Computed values

Sr2NiAuN (space group P4/mmm) was studied in DFT (r2SCAN), where its wavelength (dip in reflectance) equals 410 nm and its reflectance (dip in reflectance) equals 30 %.
CaPdSi2 (space group Cmcm) was studied in DFT (r2SCAN), where its plasma frequency equals 5.09 eV, its rms Fermi velocity equals 7.60 ×10⁵ m/s, its resistivity times mean free path equals 14.8 ×10⁻¹⁶ Ω m², its lowest plasma frequency equals 3.84 eV, its highest plasma frequency equals 5.86 eV and its resistivity times mean free path along best axis equals 10.9 ×10⁻¹⁶ Ω m².